Calculated properties

We ran MACE-MPA-0 (machine-learned potential) on orthorhombic C2 Ge1 Si3 in Imm2 and found that its conventional cell volume (12 atoms) is 159.4 Å³.

When orthorhombic Nb1 O6 Zr2 in Immm is calculated with PET-MAD-S 1.6 (machine-learned potential), the unit cell volume is 192.8 Å³, the number of atoms in the cell is 18 and the volume per atom is 10.71 Å³.

We ran DFT-r2SCAN on rhombohedral Ca1 La2 Ni2 in R-3m and found that its volume of the conventional unit cell (hexagonal axes, 15 atoms) is 448.9 Å³.

When monoclinic K3 La3 S3 Se1 Te2 in Cm is calculated with DFT-PBEsol, the unit cell volume (24 atoms) is 759.7 Å³.

When CaMgTe2 in R-3m is calculated with DFT-r2SCAN, the unit cell volume (hexagonal axes, 12 atoms) is 352.1 Å³ and the volume per atom is 29.34 Å³.

When tetragonal Ir2 Si2 Zr1 in P4/nmm is calculated with DFT-r2SCAN, the unit cell volume is 157.2 Å³, the number of atoms in the cell is 10 and the volume per atom is 15.72 Å³.

When orthorhombic Rh2 Si1 in Pnma is calculated with DFT-PBEsol, the cell volume V is 155.4 Å³ and the number of atoms in the cell is 12.

We ran DFT-r2SCAN on Mo3Cr in Immm and found that its volume of the conventional unit cell is 117.2 Å³, its number of atoms in the cell is 8 and its volume per atom is 14.66 Å³.